First-principles data

We ran DFT-PBEsol on tetragonal LiNaKAsS4 (#82) and found that its unit cell volume is 373.7 Å³ and its number of formula units Z is 2. When Mg2BeHg3Te6 (P3m1) is calculated with DFT-r2SCAN, the conventional cell volume (12 atoms) is 394.1 Å³ and the volume per atom is 32.84 Å³. When hcp cobalt metal (#194) is calculated with SevenNet-l3i5 (machine-learned potential), the volume of the conventional unit cell is 21.62 Å³ and the number of atoms in the cell is 2. When hexagonal InPd5 (#187) is calculated with optB86b-vdW, the cell volume is 95.69 Å³ and the number of formula units Z is 1. When tetragonal Al4AuCu15 (#123) is calculated with DFT-r2SCAN, the cell volume is 245.6 Å³, the number of atoms in the cell is 20 and the volume per atom is 12.28 Å³. We ran EAM (force field) on orthorhombic Ni5PtFe2 (#55) and found that its unit cell volume (16 atoms) is 180.2 Å³. When cubic BiCoAg2 (#225) is calculated with MACE-MPA-0 (machine-learned potential), the unit cell volume (Z = 4) is 311.9 Å³ and the volume per atom is 19.49 Å³. When hexagonal ZrSSe (#186) is calculated with HSE06+D3, the conventional cell volume is 149.6 Å³, the number of atoms in the cell is 6 and the volume per atom is 24.93 Å³.